compound & symmetry & theory & remark & total spin moment [μB/formula unit] \\
\hline
MoO$_6$Te & R$\bar{3}$ & r2SCAN+U & - & 0.00 \\
Fe$_4$Ge$_2$Zr$_3$ & P$\bar{6}$2m & r2SCAN & - & 0.00 \\
Mn2GeSe4 & I-42m & MVS & - & 0.00 \\
CsInVF5 & Imma & PBE+U & - & 0.00 \\
Sr4ZnGa & P-1 & r2SCAN & - & 0.00 \\
Fe$_2$N$_3$NaSr$_2$ & Cc & PBEsol & - & 0.00 \\
Fe$_{15}$Pd & Pm$\bar{3}$m & r2SCAN & - & 40.68 \\
Na$_3$ScF$_6$ (sodium hexafluoroscandate) & R3 & r2SCAN & - & 0.00 \\
Sc$_5$Si$_2$Te & I4/mcm & r2SCAN+rVV10 & - & 3.14 \\
N$_2$Sn$_3$Sr$_9$ & P$\bar{3}$m1 & r2SCAN & - & 0.83 \\
Be$_2$Si$_3$Ti$_3$ & Cmcm & r2SCAN & - & 0.00 \\
F$_3$O$_3$Rb$_3$Te & R3 & r2SCAN & - & 0.00 \\
O$_8$P$_2$PtSr & C2/m & r2SCAN+rVV10 & - & 0.00 \\
BiMnO$_5$Pt & P$\bar{1}$ & r2SCAN & another spin order may be lower & 2.02 \\
FeLa$_2$MnO$_6$ & Fm$\bar{3}$m & PBE & doubtful; another spin order may be lower & 1.0 \\
Fe7Ni2 & Fmmm & r2SCAN & - & 20.89 \\